AgZnGaS3 in Cm, -1% biaxial strain in the (001) plane by PBEsol => mean electron mass 0.14 electron masses
VCr3 in Fm-3m by r2SCAN => magnetisation 0.11 T, spin polarisation at Fermi level -57 %
Ba2Sr6PdAu in Fm-3m, 197Au Mössbauer spectrum by r2SCAN => quadrupole splitting (Au) 0.00 mm/s
AlVO₄ (aluminium orthovanadate) in #12 by r2SCAN => vibrational free energy (50 K) 85 meV/atom, vibrational free energy (100 K) 84 meV/atom, vibrational free energy (200 K) 79 meV/atom, vibrational free energy (298 K) 68 meV/atom, vibrational free energy (600 K) 1 meV/atom, vibrational free energy (1000 K) -140 meV/atom
InIr₂Y₄Ge₄ in #12, 193Ir Mössbauer spectrum by r2SCAN => isomer shift against Ir metal (Ir) -0.45 mm/s
PbFCl-type LaSF(001)/cubic BaO(100) junction by r2SCAN+rVV10 => work of separation 0.534 J/m², shortest distance across 3.26 Å, interface dipole 1.41 eV
FeRh₂Ge in #139 by r2SCAN => elastic constant (C11) 289 GPa, elastic constant (C12) 197 GPa, elastic constant (C13) 177 GPa, elastic constant (C33) 312 GPa, elastic constant (C44) 90.7 GPa, elastic constant (C66) 136 GPa
Ga₂Pt₂Ca in #129, neutral Ga(Ca), 30-atom supercell by r2SCAN => density of states within about 0.4 eV of the Fermi level 0.362 states/eV per atom